Computed values

Calculations on triclinic C₄₀H₂₈CuN₂O₆ in #2 with r2SCAN+rVV10 yield an E_hull of 229 meV per atom, a cohesive energy (E_coh) of 5.36 eV atom⁻¹ and a ρ of 1.58 g/cc.
Calculations on Bi2FeHfO6 in P21/c with r2SCAN+U yield an E_hull of 71 meV per atom, a ρ of 9.42 g/cc and a spin-orbit-corrected formation energy per atom of -1.999 eV atom⁻¹.
Calculations on monoclinic AgSbSe₂ in #15 with r2SCAN+rVV10 yield an E_hull of 0.0 meV per atom, a cohesive energy (E_coh) of 3.07 eV atom⁻¹, a ρ of 6.36 g/cc and a spin-orbit-corrected formation energy per atom of -0.225 eV atom⁻¹. Experiment gives AgSbSe2 (Fm-3m) a formation enthalpy of -91 kJ/mol (298 K, EMF). Experiment gives AgSbSe2 (halite, Fm-3m) a density of 6.6 g/cm³.
With r2SCAN+rVV10, we obtain for monoclinic SOCl₂ in #14 an E_hull of 0.0 meV per atom, a cohesive energy (E_coh) of 2.84 eV atom⁻¹ and a ρ of 2.16 g/cc.
With r2SCAN+rVV10, we obtain for triclinic C₈H₂₀AlNO in #2 an E_hull of 201 meV per atom, a cohesive energy (E_coh) of 4.10 eV atom⁻¹ and a ρ of 1.14 g/cc.
Calculations on monoclinic TlPuCl₅ in #15 with r2SCAN+rVV10 yield an E_hull of 56 meV per atom, a cohesive energy (E_coh) of 3.65 eV atom⁻¹, a ρ of 5.07 g/cc and a spin-orbit-corrected formation energy per atom of -1.841 eV atom⁻¹.
Calculations on monoclinic EuSn₅I₁₂ in #12 with r2SCAN+rVV10 yield an E_hull of 2 meV per atom, a cohesive energy (E_coh) of 2.81 eV atom⁻¹, a ρ of 5.08 g/cc and a spin-orbit-corrected formation energy per atom of -0.722 eV atom⁻¹.
With r2SCAN+rVV10, we obtain for orthorhombic RbLaUS₄ in #74 an E_hull of 123 meV per atom, a cohesive energy (E_coh) of 5.27 eV atom⁻¹, a ρ of 4.33 g/cc and a spin-orbit-corrected formation energy per atom of -1.935 eV atom⁻¹.
With r2SCAN+U, we obtain for tetragonal Sr₃FeSbO₇ in #107 an E_hull of 36 meV per atom, a ρ of 5.58 g/cc and a spin-orbit-corrected formation energy per atom of -2.535 eV atom⁻¹.
Calculations on cubic Pb₂GdAl₃O₈ in #224 with r2SCAN meta-GGA yield an E_hull of 22 meV per atom, a cohesive energy (E_coh) of 5.88 eV atom⁻¹, a ρ of 6.08 g/cc and a spin-orbit-corrected formation energy per atom of -2.758 eV atom⁻¹.
Calculations on monoclinic RaAuO₂ in #12 with r2SCAN meta-GGA yield an E_hull of 35 meV per atom, a cohesive energy (E_coh) of 4.17 eV atom⁻¹, a ρ of 9.82 g/cc and a spin-orbit-corrected formation energy per atom of -1.541 eV atom⁻¹.
With r2SCAN meta-GGA, we obtain for orthorhombic perovskite SrTcO₃ in #62 an E_hull of 0.0 meV per atom, a cohesive energy (E_coh) of 5.74 eV atom⁻¹ and a ρ of 6.27 g/cc.
Calculations on AgSO4 in P-1 with r2SCAN meta-GGA yield an E_hull of 0.0 meV per atom, a cohesive energy (E_coh) of 3.87 eV atom⁻¹ and a ρ of 4.13 g/cc.
Calculations on rhombohedral FrGeCl₃ in #160 with r2SCAN+rVV10 yield an E_hull of 0.0 meV per atom, a ρ of 4.24 g/cc and a spin-orbit-corrected formation energy per atom of -1.580 eV atom⁻¹.
Calculations on monoclinic CaBiO₂Cl in #11 with r2SCAN meta-GGA yield an E_hull of 0.0 meV per atom, a cohesive energy (E_coh) of 4.50 eV atom⁻¹, a ρ of 5.31 g/cc and a spin-orbit-corrected formation energy per atom of -2.155 eV atom⁻¹.
With r2SCAN meta-GGA, we obtain for tetragonal Sr₃Cu₂Sc₂O₅Se₂ in #139 an E_hull of 9 meV per atom, a cohesive energy (E_coh) of 5.52 eV atom⁻¹ and a ρ of 5.31 g/cc.
Calculations on FeZrBr7 in Pc with r2SCAN+U+rVV10 yield an E_hull of 63 meV per atom and a ρ of 3.75 g/cc.
With r2SCAN+rVV10, we obtain for orthorhombic CrPSe₃ in #62 an E_hull of 58 meV per atom, a cohesive energy (E_coh) of 3.49 eV atom⁻¹ and a ρ of 4.75 g/cc.
With r2SCAN meta-GGA, we obtain for triclinic Ge₂As₂O₇ in #2 an E_hull of 76 meV per atom, a cohesive energy (E_coh) of 4.53 eV atom⁻¹ and a ρ of 3.81 g/cc.
With r2SCAN+rVV10, we obtain for tetragonal Cs₅HI₄ in #79 an E_hull of 63 meV per atom, a cohesive energy (E_coh) of 2.64 eV atom⁻¹, a ρ of 3.75 g/cc and a spin-orbit-corrected formation energy per atom of -1.429 eV atom⁻¹.
Calculations on monoclinic C₁₁H₁₄N₂O₄S in #4 with r2SCAN+rVV10 yield an E_hull of 217 meV per atom, a cohesive energy (E_coh) of 4.71 eV atom⁻¹ and a ρ of 1.50 g/cc.
With r2SCAN+rVV10, we obtain for Rb3Y2BiSe6 in C2/m an E_hull of 0.0 meV per atom, a cohesive energy (E_coh) of 4.16 eV atom⁻¹, a ρ of 5.04 g/cc and a spin-orbit-corrected formation energy per atom of -1.641 eV atom⁻¹.
With r2SCAN+U, we obtain for tetragonal SrCrO₃ in #127 an E_hull of 31 meV per atom and a ρ of 5.58 g/cc.
With r2SCAN+rVV10, we obtain for monoclinic C₂₀H₁₀Br₂N₂ in #15 an E_hull of 288 meV per atom, a cohesive energy (E_coh) of 5.53 eV atom⁻¹ and a ρ of 1.97 g/cc.
With r2SCAN meta-GGA, we obtain for orthorhombic CrGeON in #26 an E_hull of 569 meV per atom, a cohesive energy (E_coh) of 4.39 eV atom⁻¹ and a ρ of 4.73 g/cc.
Calculations on tetragonal Cs₂RbMnF₆ in #87 with r2SCAN+U yield an E_hull of 0.0 meV per atom and a ρ of 4.40 g/cc.
Calculations on SrThF6 in Fm-3m with r2SCAN meta-GGA yield an E_hull of 153 meV per atom, a cohesive energy (E_coh) of 5.88 eV atom⁻¹, a ρ of 3.57 g/cc and a spin-orbit-corrected formation energy per atom of -4.256 eV atom⁻¹.
With r2SCAN+rVV10, we obtain for FrNpS2 in P63/mmc an E_hull of 0.0 meV per atom and a ρ of 6.99 g/cc.
Calculations on tetragonal KIn₄Br₅ in #87 with r2SCAN+rVV10 yield an E_hull of 61 meV per atom, a cohesive energy (E_coh) of 2.82 eV atom⁻¹ and a ρ of 4.24 g/cc.
With r2SCAN+U, we obtain for monoclinic Fe₄O₃F₅ in #7 an E_hull of 60 meV per atom and a ρ of 4.52 g/cc.
Calculations on orthorhombic NbO(PO₄) in #62 with r2SCAN meta-GGA yield an E_hull of 11 meV per atom, a cohesive energy (E_coh) of 6.12 eV atom⁻¹ and a ρ of 3.69 g/cc.
With r2SCAN+rVV10, we obtain for monoclinic CsKAgSb in #11 an E_hull of 0.0 meV per atom, a cohesive energy (E_coh) of 2.41 eV atom⁻¹, a ρ of 4.53 g/cc and a spin-orbit-corrected formation energy per atom of -0.497 eV atom⁻¹.